Calculated properties

According to r2SCAN shifted to the HSE06 gap, Ba3GeO4 [Pmn2_1] has an index of refraction for a-polarized light (589 nm) of 2.21, a RI at 589 nm (along b) of 2.02 and an index of refraction along c at a wavelength of 589 nm of 2.02.

According to r2SCAN+U shifted to the HSE06 gap, Na3LiMn2O6 [C2/m] has a refractive index n for 589 nm light polarised normal to (001) of 2.05, a RI at 589 nm (along b) of 2.27 and an index of refraction for a-polarized light (589 nm) of 2.28.

According to r2SCAN+rVV10 shifted to the HSE06 gap, C29H28O4 [I-4] has a n⊥c (λ = 589 nm) of 1.72 and an index of refraction along c at a wavelength of 589 nm of 1.74.

According to r2SCAN shifted to the HSE06 gap, YZnAsO [P4/nmm] has a n⊥c (λ = 589 nm) of 3.51 and an index of refraction along c at a wavelength of 589 nm of 3.16.

According to r2SCAN shifted to the HSE06 gap, CaCdSiO4 [Pnma] has an index of refraction for a-polarized light (589 nm) of 1.73, a RI at 589 nm (along b) of 1.75 and an index of refraction along c at a wavelength of 589 nm of 1.76.

At the r2SCAN shifted to the HSE06 gap level, SnTaNbO6 [P-31c] shows a n⊥c (λ = 589 nm) of 2.46 and an index of refraction along c at a wavelength of 589 nm of 2.45.

At the r2SCAN+U shifted to the HSE06 gap level, NiGa(BO3)2 [P-1] shows a refractive index (589 nm, 59° from c) of 2.02, a refractive index (589 nm, 36° from c) of 2.74 and an index of refraction at 19° to the a-axis for a wavelength of 589 nm of 2.99.

According to r2SCAN+rVV10 shifted to the HSE06 gap, RbBaPuCl6 [P-31c] has a n⊥c (λ = 589 nm) of 1.61 and an index of refraction along c at a wavelength of 589 nm of 1.58.

At the r2SCAN+U shifted to the HSE06 gap level, In3CrF6 [P4/mnc] shows a n⊥c (λ = 589 nm) of 2.15 and an index of refraction along c at a wavelength of 589 nm of 2.17.

According to r2SCAN+rVV10 shifted to the HSE06 gap, C18H22CoN4O16 [P-1] has an index of refraction at 48° to the b-axis for a wavelength of 589 nm of 1.44, a refractive index (589 nm, 25° from c) of 1.80 and an index of refraction at 44° to the a-axis for a wavelength of 589 nm of 1.83.

According to r2SCAN+rVV10 shifted to the HSE06 gap, Tl3Ac2BiS6 [C2/m] has a refractive index (589 nm, 52° from c) of 3.08, a RI at 589 nm (along b) of 3.08 and an index of refraction at 33° to the a-axis for a wavelength of 589 nm of 3.13.

According to r2SCAN+rVV10 shifted to the HSE06 gap, CdHfBr6 [P-31c] has a n⊥c (λ = 589 nm) of 2.11 and an index of refraction along c at a wavelength of 589 nm of 2.07.

According to r2SCAN+rVV10 shifted to the HSE06 gap, Cs3US4 [Cmmm] has an index of refraction for a-polarized light (589 nm) of 2.07, a RI at 589 nm (along b) of 2.32 and an index of refraction along c at a wavelength of 589 nm of 2.23.

According to r2SCAN+rVV10 shifted to the HSE06 gap, C18H38Cl4CrO4Zn2 [P-1] has an index of refraction at 39° to the a-axis for a wavelength of 589 nm of 1.58, a refractive index (589 nm, 47° from c) of 1.60 and a refractive index (589 nm, 46° from c) of 1.62.

According to r2SCAN+rVV10 shifted to the HSE06 gap, EuBr3·6H2O [P2/c] has a refractive index (589 nm, 24° from c) of 1.77, an index of refraction at 62° to the a-axis for a wavelength of 589 nm of 1.94 and a RI at 589 nm (along b) of 2.04.

At the r2SCAN+rVV10 shifted to the HSE06 gap level, C12H20ClN5 [P-1] shows an index of refraction at 26° to the b-axis for a wavelength of 589 nm of 1.56, a refractive index (589 nm, 39° from c) of 1.76 and an index of refraction at 50° to the a-axis for a wavelength of 589 nm of 1.83.